Calculated properties

| compound | space group | functional | bulk modulus B0 [GPa] |
|---|---|---|---|
| CuMgRhO4 | Imma | DFT-r2SCAN | 176 |
| TiTe3Se | Ama2 | DFT-HSE06 | 36 |
| LaCrMnC2 | I-4m2 | DFT-r2SCAN | 132 |
| Zr2MoPd | P4/mmm | DFT-r2SCAN | 151 |